DFT results

r²SCAN+rVV10 predicts that Co2Sc2Se5 [Cm] has a unit cell volume (108 atoms) of 2429 Å³ and a volume per atom of 22.49 Å³. PBEsol gives In [Pm-3m] a unit cell volume of 27.03 Å³ and a number of atoms in the cell of 1. r2SCAN gives Ga$_3$IrNi [P3m1] a unit cell volume of 74.05 Å³, a number of atoms in the cell of 5 and a volume per atom of 14.81 Å³. r2SCAN gives GaIr [C2/m] a unit cell volume of 223.8 Å³ and a number of atoms in the cell of 16. r²SCAN+D4 gives Heusler GaMnRu$_2$ [Fm-3m] a unit cell volume (16 atoms) of 209.9 Å³ and a volume per atom of 13.12 Å³. HSE06 predicts that OZn [I4/m] has a unit cell volume of 226.9 Å³, a number of atoms in the cell of 16 and a volume per atom of 14.18 Å³. r2SCAN gives CGaNbTi [P-3m1] a unit cell volume (Z = 2) of 112.4 Å³ and a volume per atom of 14.05 Å³. PBEsol gives AgBr$_6$KRe [P312] a unit cell volume of 293.4 Å³ and a number of formula units Z of 1. PBEsol predicts that BaHfO$_6$SrTi [P4$_2$/mmc] has a unit cell volume (20 atoms) of 262.5 Å³. r2SCAN gives LuSc3Sb4 [Pm-3m] a unit cell volume (Z = 1) of 209.9 Å³. PBEsol predicts that Au$_3$Sb$_4$Sr$_2$Zr [P-4m2] has a unit cell volume (Z = 1) of 254.5 Å³. MACE-MPA-0 (machine-learned potential) predicts that BaNb$_2$O$_6$Pb [P4/mmm] has a unit cell volume (Z = 1) of 141.6 Å³.